First-principles data

According to r2SCAN, La₅Ni₂₄Rh₂Ir₆ (space group P6/mmm, No. 191) has a total spin moment per formula unit of 17.16 μB.